Calculated properties

MnGe2Te4 [#166], at 300 kelvin by r²SCAN+rVV10 => 50% thermal conductivity accumulation frequency 52 cm-1, 90% thermal conductivity accumulation frequency 78 cm-1
LaSc2NO2 [P-3m1] by r²SCAN+SOC => D(E) averaged from about 0.2 eV below to about 0.2 eV above E_F 0.184 states/eV per atom
ScSbSe [P4/nmm] by r²SCAN+rVV10 => mass density 5.68 g/cm3, decomposition energy (negative if stable) 90 meV atom⁻¹, cohesive energy 4.50 eV atom⁻¹, total density of states (TDOS) at E_F 0.38 per eV per atom
Al2PtCoFe2Ti2 [#115] by r²SCAN => mass density 8.21 g/cm3
GaP(110) on a Si3Ge(112) [diamond structure (110)] substrate by HSE06 (remark: not checked against measurements) => valence band offset of the film with respect to the substrate -0.66 eV, conduction band offset of the film with respect to the substrate 0.72 eV
Sn2Pt3Sr [#191] by r²SCAN => lowest q = 0 optical phonon frequency ν_opt (minus sign if imaginary) -36.96 cm-1
Rh2O3(II)-type Fe2O3 [Pbcn] by r²SCAN+U => m_e* along c 6.3 m₀, m_e* along b 6.3 m₀, electron effective mass along [100] 6.6 m₀
Mg3Mo2O9 [Pnma] by r²SCAN => K_0 58 GPa